Compound	Space group	Case	Functional	Density of states within about 0.2 eV of the Fermi level [states/eV per atom]	Mean Fermi velocity [10⁵ m/s]	Energy relative to the unstrained cell [meV/atom]	Uniaxial stress, positive in tension [GPa]
L12 Pt3Ag	Pm-3m	+1.6% uniaxial strain along [001]	LAK	0.944	4.052	1.039	1.325